Computed values

We ran r2SCAN on CLaMo$_2$Sn$_2$ (P4/mmm) and found that its theoretical band gap is 0.00 eV.